TiCuAu3 in #8, temperature: 300 by PET-OMat, anharmonic (SCPH), static frequency at 300 K, on a structure that the potential relaxed and DFT didn't -> static frequency of the lowest-lying zone-centre optic mode at 300 K by SCPH with a machine-learning interatomic potential 79 cm^-1